First-principles data

formula & symmetry & theory & remark & result \\
\hline
Ba8Bi15AsO48 & P312 & r2SCAN & - & cell volume 1243 Å³; number of formula units Z 1 \\
La1 Pt1 Rh3 Sb1 Te3 Y3 & P6$_3$mc, no. 186 & r2SCAN+rVV10 & - & cell volume 560.6 Å³; number of formula units Z 2 \\
NaBiTiO4 & P2/c & r2SCAN+rVV10 & - & cell volume 367.1 Å³; number of formula units Z 4 \\
Mo1 N4 W1 & Pmm2, no. 25 & r2SCAN+rVV10+SOC & - & cell volume 56.58 Å³; number of atoms in the cell 6 \\
Ga3PAsSb & Imm2 & SevenNet-0 (machine-learned potential) & - & cell volume (Z = 2) 292.5 Å³ \\
Al5 Ni1 Ti1 & Cm, no. 8 & PBEsol & - & cell volume 211.6 Å³; number of formula units Z 2 \\
La3 Mg2 O9 Ta1 & P2$_1$/c, no. 14 & HSE06 & - & cell volume 761.4 Å³; number of formula units Z 4 \\
C3 Ge2 Si3 & Pm, no. 6 & PBEsol & - & cell volume 103.6 Å³; number of atoms in the cell 8 \\
Al3 Mn1 Mo2 & Cmmm, no. 65 & HSE06 & not the ground state & cell volume (Z = 2) 181.0 Å³; volume per atom 15.09 Å³ \\
Bi4 S1 Sc6 Se1 & C2, no. 5 & PBEsol & - & cell volume 564.1 Å³; number of atoms in the cell 24; volume per atom 23.50 Å³ \\
Al2 Ga1 In1 N4 & C2/m, no. 12 & PBEsol & - & cell volume (16 atoms) 154.9 Å³; volume per atom 9.683 Å³ \\
Ge1 Ni5 Sn1 & P4/mmm, no. 123 & HSE06 & - & cell volume 90.48 Å³; number of atoms in the cell 7; volume per atom 12.93 Å³ \\
rock-salt RbH & - & PBEsol & - & cell volume (Z = 4) 208.2 Å³; volume per atom 26.02 Å³ \\
Ti2PdNiZn2In2 & P-4m2 & AM05 & - & cell volume 123.4 Å³; number of formula units Z 1; volume per atom 15.42 Å³ \\
Cd1 Sn1 Te4 Zn2 & C2/m, no. 12 & PBEsol & - & cell volume 408.9 Å³; number of atoms in the cell 16; volume per atom 25.55 Å³ \\
C$_9$H$_{12}$O$_4$ & P1, no. 1 & r2SCAN+rVV10 & - & cell volume (Z = 2) 420.0 Å³ \\
Mo1 Ru4 Ti5 & P4/mmm, no. 123 & r2SCAN & - & cell volume (10 atoms) 146.8 Å³ \\
Nb1 Re4 W2 & I4mm, no. 107 & PBEsol & - & cell volume 214.7 Å³; number of formula units Z 2 \\
In2 Te3 & Cc, no. 9 & LDA & - & cell volume 672.5 Å³; number of formula units Z 4; volume per atom 33.63 Å³ \\
In3P2As & I-4m2 & r2SCAN & - & cell volume (12 atoms) 319.7 Å³ \\
CaCu5-type LaNi$_5$ & - & RPBE & - & cell volume 88.98 Å³; number of formula units Z 1 \\
Ti2 Zr3 & C2/c, no. 15 & r2SCAN & - & cell volume 420.6 Å³; number of formula units Z 4 \\
Al2 Fe3 Mn1 & Cmmm, no. 65 & PET-OMat-S (machine-learned potential) & - & cell volume 138.4 Å³; number of atoms in the cell 12 \\
Cd3 Hg3 S5 Se1 & Cm, no. 8 & Stillinger-Weber (force field) & - & cell volume (24 atoms) 610.8 Å³ \\